crystal  space group  theory  plasma frequency [eV]  rms band velocity at the Fermi level [×10⁵ m/s]  product of resistivity and mean free path [×10⁻¹⁶ Ω m²]  lowest Drude plasma frequency [eV]  maximum Drude plasma frequency [eV]  resistivity × MFP along the best axis [×10⁻¹⁶ Ω m²]
CoGe₂  C2/m  r2SCAN  3.83  3.93  14.8  2.64  4.66  10.6